Simulation summary

| compound | space group | case | method | result |
|---|---|---|---|---|
| intermetallic Pd4Pt4Sn | I4/mmm, tetragonal | - | r2SCAN meta-GGA | E_hull 0.0 meV/atom; cohesive energy E_c 4.95 eV per atom; density of states at the Fermi level 1.02 per eV per atom; unrenormalised electronic heat capacity coefficient 21.69 mJ/(mol K²); D_calc 15.8 g/cm^3; spin-orbit-corrected formation energy per atom -0.238 eV per atom |
| CuSn with 5 of 10 Cu atoms replaced by Au and 3 of 10 Sn atoms by Zn | - | - | r2SCAN meta-GGA | volume change on formation from the elements 1.27 %; ΔH_f -0.0996 eV/atom; energy relative to competing phases 0.042 eV/atom |
| SrCu2Si (strontium copper silicide) | Cmcm, orthorhombic | - | r2SCAN meta-GGA | E_hull 81 meV/atom; cohesive energy E_c 3.80 eV per atom; density of states at the Fermi level 0.46 per eV per atom; unrenormalised electronic heat capacity coefficient 4.32 mJ/(mol K²); D_calc 5.30 g/cm^3 |
| Y3GaO6 (yttrium gallium oxide) | Cmc21, orthorhombic | - | r2SCAN meta-GGA | vibrational contribution to the entropy at 50 K 9 J/(mol K); vibrational contribution to the entropy at 100 K 43 J/(mol K); vibrational contribution to the entropy at 200 K 124 J/(mol K); vibrational contribution to the entropy at 298 K 195 J/(mol K); vibrational contribution to the entropy at 600 K 347 J/(mol K); vibrational contribution to the entropy at 1000 K 469 J/(mol K) |
| intermetallic La2Cu2Ag | P4/mbm, tetragonal | - | r2SCAN meta-GGA | E_hull 40 meV/atom; cohesive energy E_c 3.89 eV per atom; density of states at the Fermi level 0.73 per eV per atom; unrenormalised electronic heat capacity coefficient 8.65 mJ/(mol K²); D_calc 7.30 g/cm^3 |
| intermetallic W2Ir3Co3 | P-6m2, hexagonal | - | PBEsol+DMFT | Sommerfeld coefficient γ 25.224 mJ/(mol K²) |
| Mg5Sb (magnesium antimonide) | Cmmm, orthorhombic | - | r2SCAN meta-GGA | E_hull 108 meV/atom; cohesive energy E_c 1.96 eV per atom; density of states at the Fermi level 0.38 per eV per atom; unrenormalised electronic heat capacity coefficient 5.34 mJ/(mol K²); D_calc 2.98 g/cm^3; spin-orbit-corrected formation energy per atom -0.106 eV per atom |
| Cs3MgH5 (cesium magnesium hydride) | I4/mcm, tetragonal | - | r2SCAN meta-GGA | vibrational contribution to the entropy at 50 K 63.0 J/(mol K); vibrational contribution to the entropy at 100 K 122.4 J/(mol K); vibrational contribution to the entropy at 200 K 201.6 J/(mol K); vibrational contribution to the entropy at 298 K 259.2 J/(mol K); vibrational contribution to the entropy at 600 K 384.3 J/(mol K); vibrational contribution to the entropy at 1000 K 488.7 J/(mol K) |
| YScAu6 | C2/m | - | r2SCAN meta-GGA | E_hull 58 meV/atom; cohesive energy E_c 4.25 eV per atom; density of states at the Fermi level 0.43 per eV per atom; unrenormalised electronic heat capacity coefficient 8.16 mJ/(mol K²); D_calc 14.41 g/cm^3; spin-orbit-corrected formation energy per atom -0.677 eV per atom |
| CdAs4 | P41212 | temperature: 300 | self-consistent phonons (a learned potential corrected by r²SCAN+rVV10, on DFT's structure as the potential relaxed it when warm) | S_vib (300 K, SCPH, r2SCAN-corrected MLIP) 192.5 J/(mol K); dynamical stabilization temperature (SCPH, r2SCAN-corrected potential) 0.0 K; anharmonicity measure σ^A at 300 K without zero-point motion (SCPH, r2SCAN-corrected potential) 0.22 |
| HfZrSi (hafnium zirconium silicide) | P-62m, hexagonal | - | r2SCAN meta-GGA | E_hull 25 meV/atom; cohesive energy E_c 6.36 eV per atom; density of states at the Fermi level 0.41 per eV per atom; unrenormalised electronic heat capacity coefficient 2.91 mJ/(mol K²); D_calc 8.53 g/cm^3; spin-orbit-corrected formation energy per atom -0.786 eV per atom |
| Be2Nb2O7 (beryllium niobium oxide) | P-1, triclinic | - | r²SCAN, harmonic, at constant volume | r²SCAN-calculated harmonic lattice heat capacity C_v at 298 K 185 J/(mol K) |
| Y3Fe2Si3 (yttrium iron silicide) | Cmcm, orthorhombic | - | PBEsol+DMFT at 600 K with a fixed double counting | share of the density of states projected onto magnetic ions at the poorer gap edge in dynamical mean-field theory (0 if there is no gap or a wide band sets it) 0.00 %; electronic heat capacity coefficient by DMFT 16.32 mJ/(mol K²) |
| Pb2OsO6 (lead osmium oxide) | P21/c, monoclinic | - | r2SCAN meta-GGA | E_hull 9 meV/atom; cohesive energy E_c 4.55 eV per atom; density of states at the Fermi level 0.008 per eV per atom; unrenormalised electronic heat capacity coefficient 0.162 mJ/(mol K²); D_calc 8.30 g/cm^3; spin-orbit-corrected formation energy per atom -1.055 eV per atom |
| Sr3La3Ge4 | Amm2 | - | r2SCAN meta-GGA | E_hull 80 meV/atom; cohesive energy E_c 4.03 eV per atom; density of states at the Fermi level 0.21 per eV per atom; unrenormalised electronic heat capacity coefficient 4.9 mJ/(mol K²); D_calc 5.31 g/cm^3 |
| EuIr4In2Ge4 (europium iridium indium germanide) | I-42m, tetragonal | - | r²SCAN, harmonic, at constant volume | r²SCAN-calculated harmonic lattice heat capacity C_v at 298 K 261 J/(mol K) |
| Pd3Tl2S2 | R-3m | - | r2SCAN meta-GGA | vibrational contribution to the entropy at 50 K 58.1 J/(mol K); vibrational contribution to the entropy at 100 K 129.5 J/(mol K); vibrational contribution to the entropy at 200 K 227.5 J/(mol K); vibrational contribution to the entropy at 298 K 291.2 J/(mol K); vibrational contribution to the entropy at 600 K 410.2 J/(mol K); vibrational contribution to the entropy at 1000 K 498.4 J/(mol K) |
| intermetallic Y3AuAl2 | P4/mmm, tetragonal | - | r2SCAN meta-GGA | E_hull 63 meV/atom; cohesive energy E_c 4.41 eV per atom; density of states at the Fermi level 0.61 per eV per atom; unrenormalised electronic heat capacity coefficient 8.58 mJ/(mol K²); D_calc 6.10 g/cm^3; spin-orbit-corrected formation energy per atom -0.590 eV per atom |
| Sc2RuSn | P4/mmm | - | PBEsol+DMFT | Sommerfeld coefficient γ 3.116 mJ/(mol K²) |
| Mn8Ga4CN3 | P-3m1, trigonal | - | r2SCAN meta-GGA | E_hull 46 meV/atom; cohesive energy E_c 4.04 eV per atom; density of states at the Fermi level 0.44 per eV per atom; unrenormalised electronic heat capacity coefficient 16.8 mJ/(mol K²); D_calc 6.80 g/cm^3 |
| intermetallic LaZn | Cmcm, orthorhombic | - | r2SCAN meta-GGA | E_hull 41 meV/atom; cohesive energy E_c 2.99 eV per atom; density of states at the Fermi level 0.93 per eV per atom; unrenormalised electronic heat capacity coefficient 4.40 mJ/(mol K²); D_calc 6.30 g/cm^3 |
| InGaPAs | P2221 | - | r2SCAN meta-GGA | lowest optical phonon frequency at Γ (imaginary shown as negative) 63.29 1/cm; direction-averaged CLTE at 300 K 5.225 ppm/K; Grüneisen parameter at 300 K 0.701; Cp (300 K) 91.84 J/(mol K); entropy at 298.15 K 128.64 J/(mol K) |
| ScB2C | Pbam, orthorhombic | - | r2SCAN meta-GGA | E_hull 19 meV/atom; cohesive energy E_c 6.66 eV per atom; density of states at the Fermi level 0.20 per eV per atom; unrenormalised electronic heat capacity coefficient 1.88 mJ/(mol K²); D_calc 3.51 g/cm^3 |
| Sc4C2ON | I-4m2, tetragonal | - | r2SCAN meta-GGA | E_hull 89 meV/atom; cohesive energy E_c 6.55 eV per atom; density of states at the Fermi level 0.36 per eV per atom; unrenormalised electronic heat capacity coefficient 6.80 mJ/(mol K²); D_calc 4.06 g/cm^3 |